When AgInGe2O6 (R3, no. 146) is calculated with DFT-PBEsol, the softest optical mode frequency at q = 0 (negative if unstable) is 100.0 cm^-1.

When iron tetranitride (P-1, no. 2) ((001)-plane biaxial strain: -3%) is calculated with PET-OMat-S (machine-learned potential), the softest optical mode frequency at q = 0 (negative if unstable) is 367.4 cm^-1.

We ran DFT-HSE06 on Sr2PdCu (R3m, no. 160) and found that its softest optical mode frequency at q = 0 (negative if unstable) is 70.97 cm^-1.

We ran DFT-r2SCAN on Co2RhNi3Mg6 (Immm, no. 71) (+2% (001) biaxial strain, out-of-plane dimension fixed) and found that its softest optical mode frequency at q = 0 (negative if unstable) is 77.71 cm^-1.

When Zr3Ge2SiN8 (R3m, no. 160) is calculated with SevenNet-0 (machine-learned potential), the softest optical mode frequency at q = 0 (negative if unstable) is 33.61 cm^-1.

When In3GaP2As2 (Amm2, no. 38) is calculated with PET-MAD-S 1.6 (machine-learned potential), the softest optical mode frequency at q = 0 (negative if unstable) is 47.38 cm^-1.

When InAl3P3Sb (P3m1, no. 156) (cell parameters taken from GaAl3P3Sb) is calculated with DFT-HSE06, the softest optical mode frequency at q = 0 (negative if unstable) is 46.18 cm^-1.

We ran DFT-PBEsol on HgAl4As4S (R3m, no. 160) (cell parameters taken from HgGa4As4S) and found that its softest optical mode frequency at q = 0 (negative if unstable) is 27.39 cm^-1.

We ran DFT-r2SCAN on Ga4AlP2As3 (R3m, no. 160) and found that its softest optical mode frequency at q = 0 (negative if unstable) is 48.66 cm^-1, its direction-averaged lattice contribution to the thermal conductivity at 300 K is 32.66 W m-1 K-1, its lattice thermal conductivity perpendicular to the c axis at 300 K is 37.89 W m-1 K-1 and its average κL at 300 K (isotopically pure) is 33.34 W m-1 K-1.

When L12 Pt3Al ((110)-plane biaxial strain: -0.8%) is calculated with MEAM (force field), the softest optical mode frequency at q = 0 (negative if unstable) is 128.0 cm^-1.

When TiRh3 (Pm-3m, no. 221) is calculated with DFT-r2SCAN, the softest optical mode frequency at q = 0 (negative if unstable) is 166.3 cm^-1.

We ran DFT-r2SCAN on tetragonal copper cadmium germanium selenide (+1.6% strain along [100], no Poisson relaxation) and found that its softest optical mode frequency at q = 0 (negative if unstable) is 48.05 cm^-1.

We ran DFT-HSE06 on Pb6S3SeTe2 (C2/m, no. 12) ([010], [100] shear strain component = +5.4%) and found that its softest optical mode frequency at q = 0 (negative if unstable) is -50.85 cm^-1.

We ran DFT (LDA) on Rb2AlH5 (P4/mmm, no. 123) (cell parameters taken from Cs2AlH5) and found that its softest optical mode frequency at q = 0 (negative if unstable) is 58.39 cm^-1.

We ran DFT-r2SCAN on La2BiSb2 (Immm) and found that its softest optical mode frequency at q = 0 (negative if unstable) is 57.91 cm^-1.

We ran DFT (LDA) on PbCd2S2Se (Cmc2_1, no. 36) and found that its softest optical mode frequency at q = 0 (negative if unstable) is 34.60 cm^-1.

We ran PET-MAD-S 1.6 (machine-learned potential) on NaSrBi (F-43m, no. 216) and found that its softest optical mode frequency at q = 0 (negative if unstable) is 107.9 cm^-1, its direction-averaged lattice contribution to the thermal conductivity at 300 K is 2.911 W m-1 K-1 and its average κL at 300 K (isotopically pure) is 2.914 W m-1 K-1.

When Sn2TiTe6 (R-3) is calculated with rVV10 (remark: doubtful: it relaxed to a cell whose proportions differ from the given one's by over 8%), the softest optical mode frequency at q = 0 (negative if unstable) is 41.63 cm^-1.

When A15 Cr3Ir is calculated with DFT (LDA), the softest optical mode frequency at q = 0 (negative if unstable) is 99.66 cm^-1.

We ran PET-OMat-S (machine-learned potential) on BaNiAs (P-6m2, no. 187) and found that its softest optical mode frequency at q = 0 (negative if unstable) is 90.15 cm^-1.

When HfNbSi4C6 (Cm, no. 8) is calculated with PET-MAD-S 1.6 (machine-learned potential), the softest optical mode frequency at q = 0 (negative if unstable) is 134.6 cm^-1.

When Sc3RhNi2 (P4/mmm, no. 123) is calculated with SevenNet-l3i5 (machine-learned potential), the softest optical mode frequency at q = 0 (negative if unstable) is 71.21 cm^-1.

When MoPt3 (Pmmn, no. 59) is calculated with MEAM (force field), the softest optical mode frequency at q = 0 (negative if unstable) is 61.02 cm^-1.

When RbLi2SbBr6 (R-3, no. 148) ((0001)-plane biaxial strain: -0.8%) is calculated with DFT-r2SCAN, the softest optical mode frequency at q = 0 (negative if unstable) is 40.03 cm^-1.

We ran DFT-PBEsol on Sr2PtZnN (P4/mmm, no. 123) and found that its softest optical mode frequency at q = 0 (negative if unstable) is 44.93 cm^-1, its ρab (phonon-limited, 300 K) is 28.44 micro-ohm cm, its c-axis electron-phonon resistivity at 300 K is 8.207 micro-ohm cm, its electron-phonon coupling strength λ is 0.398 and its electron mean free path λ (300 K) is 7.761 nm.

When CoPb2 (I4/mcm, no. 140) (cell parameters taken from CoSn2) is calculated with DFT-r2SCAN, the softest optical mode frequency at q = 0 (negative if unstable) is 89.09 cm^-1.

We ran r2SCAN+D3(BJ) on Pd5SnSe2 (I4/mmm, no. 139) ((001)-plane biaxial strain: -3%) and found that its softest optical mode frequency at q = 0 (negative if unstable) is 64.75 cm^-1.

When Ge5SSeTe3 (Cm) (-2% biaxial strain in the (001) plane) is calculated with PET-OMAD-S (machine-learned potential), the softest optical mode frequency at q = 0 (negative if unstable) is 45.20 cm^-1.

When CsCa2TaO5 (Immm, no. 71) is calculated with MACE-MPA-0 (machine-learned potential), the softest optical mode frequency at q = 0 (negative if unstable) is 86.17 cm^-1.

When Co3Ag2Cu2 (C2/m) is calculated with EAM (force field), the softest optical mode frequency at q = 0 (negative if unstable) is 81.31 cm^-1.

We ran DFT-PBEsol on Rb2PbZnF6 (Fm-3m, no. 225) (P = 7.5 GPa) and found that its softest optical mode frequency at q = 0 (negative if unstable) is -92.31 cm^-1, its orientationally averaged electronic relative permittivity εr,∞ is 2.818, its long-wavelength index of refraction (isotropic average) is 1.679 and its optical anisotropy Δn (ne − no) is 0.000.

When CsRbAuSb (P2_1/m, no. 11) (cell parameters taken from CsRbAgSb) is calculated with DFT-r2SCAN, the softest optical mode frequency at q = 0 (negative if unstable) is 31.17 cm^-1.